First-principles data

r2SCAN+SOC gives orthorhombic Ba2MgBi2 [Cmc21, no. 36] (remark: The undoped crystal's own electrons and holes change the coefficient by 10 μV/K or more up to 10¹⁸ per cm³ at 600 K and up to 10¹⁹ at 900 K, and the second set's often at heavier doping and lower temperature too. Those values hang on the gap, and on giving electrons and holes the same relaxation time. r2SCAN usually makes a gap too narrow. HSE06 gives these bands a gap of 0.47 eV) a Seebeck coefficient S (undoped, DOS scattering, 600 K) of -120 uV/K and a Seebeck coefficient S (undoped, DOS scattering, 900 K) of -110 uV/K.

HSE06+SOC predicts that monoclinic Ag2HgSiSe2S2 [C2, no. 5] has a Seebeck coefficient S (undoped, DOS scattering, 900 K) of -689 uV/K.

HSE06+SOC predicts that monoclinic RhSnTe [P21/c, no. 14] has a Seebeck coefficient S (undoped, DOS scattering, 300 K) of 481 uV/K, a Seebeck coefficient S (undoped, DOS scattering, 600 K) of 276 uV/K and a Seebeck coefficient S (undoped, DOS scattering, 900 K) of 173 uV/K.

HSE06+SOC gives orthorhombic ScGeSe3 [Cmc21, no. 36] a Seebeck coefficient S (undoped, DOS scattering, 300 K) of 0 uV/K, a Seebeck coefficient S (undoped, DOS scattering, 600 K) of -4 uV/K and a Seebeck coefficient S (undoped, DOS scattering, 900 K) of -8 uV/K.

r2SCAN+SOC gives rhombohedral silver indium diselenide [R3m, no. 160] (remark: The undoped crystal's own electrons and holes change the coefficient by 10 μV/K or more up to 10²⁰ per cm³ at 300 K, up to 10²¹ at 600 K and up to 10²¹ at 900 K, and the second set's often at heavier doping and lower temperature too. Those values, of which some even have their sign reversed, hang on the overlap, and on giving electrons and holes the same relaxation time. r2SCAN can close a real gap. HSE06 gives these bands no gap) a Seebeck coefficient S (undoped, DOS scattering, 300 K) of -49 uV/K, a Seebeck coefficient S (undoped, DOS scattering, 600 K) of -81 uV/K and a Seebeck coefficient S (undoped, DOS scattering, 900 K) of -80 uV/K.

r2SCAN+SOC gives Cs2Ni3S4 [P63/mmc] (remark: The undoped crystal's own electrons and holes change the coefficient by 10 μV/K or more up to 10¹⁹ per cm³ at 900 K, and the second set's often at heavier doping and lower temperature too. Those values, of which some even have their sign reversed, hang on the gap, and on giving electrons and holes the same relaxation time. r2SCAN usually makes a gap too narrow) a Seebeck coefficient S (undoped, DOS scattering, 600 K) of -659 uV/K and a Seebeck coefficient S (undoped, DOS scattering, 900 K) of -528 uV/K.

HSE06+SOC gives TiAsTe [Immm] a Seebeck coefficient S (undoped, DOS scattering, 300 K) of -21 uV/K, a Seebeck coefficient S (undoped, DOS scattering, 600 K) of -34 uV/K and a Seebeck coefficient S (undoped, DOS scattering, 900 K) of -34 uV/K.

r2SCAN+SOC predicts that monoclinic InF2 [C2/c, no. 15] has a Seebeck coefficient S (undoped, DOS scattering, 900 K) of -718 uV/K.

HSE06+SOC predicts that monoclinic Ga3AsSe3 [Cm, no. 8] has a Seebeck coefficient S (undoped, DOS scattering, 900 K) of -696 uV/K.

r2SCAN+SOC predicts that HgBeSe2 [I-42d] has a Seebeck coefficient S (undoped, DOS scattering, 900 K) of -718 uV/K.

HSE06+SOC predicts that CsAu(NH3) [C2/c] has a Seebeck coefficient S (undoped, DOS scattering, 600 K) of 225 uV/K and a Seebeck coefficient S (undoped, DOS scattering, 900 K) of 184 uV/K.

r2SCAN+SOC predicts that monoclinic SnTeSe4 [C2/m, no. 12] (remark: The undoped crystal's own electrons and holes change the coefficient by 10 μV/K or more up to 10¹⁸ per cm³ at 300 K, up to 10¹⁹ at 600 K and up to 10²⁰ at 900 K, and the second set's often at heavier doping and lower temperature too. Those values, of which some even have their sign reversed, hang on the gap, and on giving electrons and holes the same relaxation time. r2SCAN usually makes a gap too narrow. HSE06 gives these bands a gap of 0.47 eV) has a Seebeck coefficient S (undoped, DOS scattering, 300 K) of -182 uV/K, a Seebeck coefficient S (undoped, DOS scattering, 600 K) of -140 uV/K and a Seebeck coefficient S (undoped, DOS scattering, 900 K) of -116 uV/K.

r2SCAN+SOC gives tetragonal Ag2ZnGeSe4 [I-4, no. 82] (remark: The undoped crystal's own electrons and holes change the coefficient by 10 μV/K or more up to 10¹⁹ per cm³ at 900 K, and the second set's often at heavier doping and lower temperature too. Those values, of which some even have their sign reversed, hang on the gap, and on giving electrons and holes the same relaxation time. r2SCAN usually makes a gap too narrow. HSE06 gives these bands a gap of 1.23 eV) a Seebeck coefficient S (undoped, DOS scattering, 600 K) of -528 uV/K and a Seebeck coefficient S (undoped, DOS scattering, 900 K) of -334 uV/K.

HSE06+SOC gives tetragonal AgIn3P2Te2 [P-4m2, no. 115] a Seebeck coefficient S (undoped, DOS scattering, 300 K) of -981 uV/K, a Seebeck coefficient S (undoped, DOS scattering, 600 K) of -508 uV/K and a Seebeck coefficient S (undoped, DOS scattering, 900 K) of -325 uV/K.

HSE06+SOC predicts that trigonal BaMg2Bi2 [P-3m1, no. 164] has a Seebeck coefficient S (undoped, DOS scattering, 300 K) of -563 uV/K.

r2SCAN+SOC gives trigonal W3MoSe4S4 [P3m1, no. 156] (remark: The undoped crystal's own electrons and holes change the coefficient by 10 μV/K or more up to 10¹⁹ per cm³ at 900 K, and the second set's often at heavier doping and lower temperature too. Those values hang on the gap, and on giving electrons and holes the same relaxation time. r2SCAN usually makes a gap too narrow. HSE06 gives these bands a gap of 0.95 eV) a Seebeck coefficient S (undoped, DOS scattering, 600 K) of 41 uV/K and a Seebeck coefficient S (undoped, DOS scattering, 900 K) of -19 uV/K.

r2SCAN+SOC gives monoclinic BiSc3S6 [P21/m, no. 11] a Seebeck coefficient S (undoped, DOS scattering, 900 K) of 577 uV/K.

HSE06+SOC gives tetragonal CuGa3As2Se2 [P-4m2, no. 115] a Seebeck coefficient S (undoped, DOS scattering, 600 K) of -762 uV/K and a Seebeck coefficient S (undoped, DOS scattering, 900 K) of -496 uV/K.

r2SCAN+SOC gives trigonal GaSiTe3 [P-31m, no. 162] (remark: The undoped crystal's own electrons and holes change the coefficient by 10 μV/K or more up to 10¹⁸ per cm³ at 300 K, up to 10¹⁹ at 600 K and up to 10²⁰ at 900 K, and the second set's often at heavier doping and lower temperature too. Those values, of which some even have their sign reversed, hang on the gap, and on giving electrons and holes the same relaxation time. r2SCAN usually makes a gap too narrow. HSE06 gives these bands a gap of 0.42 eV) a Seebeck coefficient S (undoped, DOS scattering, 300 K) of 201 uV/K, a Seebeck coefficient S (undoped, DOS scattering, 600 K) of 31 uV/K and a Seebeck coefficient S (undoped, DOS scattering, 900 K) of -58 uV/K.

HSE06+SOC gives orthorhombic RuAsP [Pmn21, no. 31] a Seebeck coefficient S (undoped, DOS scattering, 600 K) of -307 uV/K and a Seebeck coefficient S (undoped, DOS scattering, 900 K) of -281 uV/K.

r2SCAN+SOC predicts that YWB4 [Pbam] (remark: The undoped crystal's own electrons and holes change the coefficient by 10 μV/K or more up to 10¹⁸ per cm³ at 300 K, up to 10¹⁹ at 600 K and up to 10²⁰ at 900 K, and the second set's often at heavier doping and lower temperature too. Those values, of which some even have their sign reversed, hang on the gap, and on giving electrons and holes the same relaxation time. r2SCAN usually makes a gap too narrow. HSE06 gives these bands a gap of 0.44 eV) has a Seebeck coefficient S (undoped, DOS scattering, 300 K) of 238 uV/K, a Seebeck coefficient S (undoped, DOS scattering, 600 K) of 112 uV/K and a Seebeck coefficient S (undoped, DOS scattering, 900 K) of 30 uV/K.

r2SCAN+SOC gives cubic holmium monobismuthide [Fm-3m, no. 225] (remark: The undoped crystal's own electrons and holes change the coefficient by 10 μV/K or more up to 10²¹ per cm³ at 300 K, up to 10²¹ at 600 K and up to 10²¹ at 900 K, and the second set's often at heavier doping and lower temperature too. Those values, of which some even have their sign reversed, hang on the overlap, and on giving electrons and holes the same relaxation time. r2SCAN can close a real gap. In the DFT code and without spin-orbit coupling, HSE06 gives these bands no gap) a Seebeck coefficient S (undoped, DOS scattering, 300 K) of 1 uV/K, a Seebeck coefficient S (undoped, DOS scattering, 600 K) of 1 uV/K and a Seebeck coefficient S (undoped, DOS scattering, 900 K) of 2 uV/K.

r2SCAN+SOC predicts that tetragonal Li5Pt2H9 [I4/mcm, no. 140] (remark: The undoped crystal's own electrons and holes change the coefficient by 10 μV/K or more up to 10¹⁹ per cm³ at 300 K, up to 10²⁰ at 600 K and up to 10²⁰ at 900 K, and the second set's often at heavier doping and lower temperature too. Those values, of which some even have their sign reversed, hang on the gap, and on giving electrons and holes the same relaxation time. r2SCAN usually makes a gap too narrow. HSE06 gives these bands a gap of 0.78 eV) has a Seebeck coefficient S (undoped, DOS scattering, 300 K) of -324 uV/K, a Seebeck coefficient S (undoped, DOS scattering, 600 K) of -207 uV/K and a Seebeck coefficient S (undoped, DOS scattering, 900 K) of -173 uV/K.

r2SCAN+SOC predicts that Ag6Te2Se [C2/m] (remark: The undoped crystal's own electrons and holes change the coefficient by 10 μV/K or more up to 10¹⁹ per cm³ at 300 K, up to 10²⁰ at 600 K and up to 10²⁰ at 900 K, and the second set's often at heavier doping and lower temperature too. Those values, of which some even have their sign reversed, hang on the gap, and on giving electrons and holes the same relaxation time. r2SCAN usually makes a gap too narrow. HSE06 gives these bands a gap of 0.07 eV) has a Seebeck coefficient S (undoped, DOS scattering, 300 K) of -83 uV/K, a Seebeck coefficient S (undoped, DOS scattering, 600 K) of -93 uV/K and a Seebeck coefficient S (undoped, DOS scattering, 900 K) of -88 uV/K.